First-principles data

formula  space group  system  method  conduction band minimum below the vacuum level [eV]
(1 0 1)-oriented MgBeSi2P4 surface  I-4  terminated by Mg over P and Si, from the bulk band edges  DFT-r2SCAN  3.27
(1 0 0)-oriented HgZn3S4 surface  Pmn21  terminated by HgZnS2 over S, from the bulk band edges  DFT-HSE06  4.03
Cu2InAlTe4  I-4  (110) surface, ending in CuInTe2 over Te, from the bulk band edges  r2SCAN+rVV10  3.89
(1 0 0)-oriented YCuO3 surface  Pbcm  terminated by YO2 over O, from the bulk band edges  DFT-HSE06  3.98